{"compound": "K2RhO2F", "space_group": "P-3m1, #164", "method": "GGA-PBEsol", "unit cell volume (Z = 1) [Å³]": 82.14}